Simulation summary

metacinnabar (HgS)
functional: RPA@r2SCAN
energy relative to the P3221 structure: 53.29 meV/atom